r²SCAN+rVV10 run on K4BiPu3S8 (R-3m) finished: magnetic moment per atom = 0.94 Bohr magnetons per atom
r²SCAN run on Li2B10H10 (P6422) finished: EFG Vzz (Li) = -0.042 ×10²¹ V/m², EFG asymmetry parameter η at the Li site = 0.64, magnitude of CQ(Li) = 0.041 MHz, maximum lithium nuclear quadrupole resonance (NQR) frequency = 0.022 MHz